First-principles data

| compound | symmetry | method | result |
|---|---|---|---|
| Cd2Mg2S3Se | No. 156 | DD-PBE0 | calculated electronic band gap 2.78 eV |
| film of Au(110) [Fm-3m] on LiTa3O8(110) [C2/c] | - | r2SCAN+rVV10 | shortest nearest-neighbour distance across the interface 2.37 Å; interface dipole (ID) 1.21 eV |